Simulation summary

DFT (r2SCAN) gives CuGeO3 (space group P21/c) a magnetic moment per formula unit of 0.00 μB.

DFT (r2SCAN) predicts that Sr4TiO6 (space group R-3c, no. 167) has a magnetic moment per formula unit of 0.00 μB.

PBEsol+SOC gives Al6MoWCo4 (space group I4/mmm, no. 139) a magnetic moment per formula unit of 0.11 μB.

r²SCAN+rVV10 predicts that Cs2AgI5 (space group Pm, no. 6) has a magnetic moment per formula unit of 0.00 μB.